Computed values

orthorhombic BSF (No. 38) by r2SCAN+D3(BJ) → formation energy -1.58 eV/atom
V3W2Mo3 (Immm) by r2SCAN meta-GGA → absorption of a small sphere in water (400 to 700 nm) 10 μm²/μm³, absorption of a small sphere in water (700 to 1350 nm) 3.9 μm²/μm³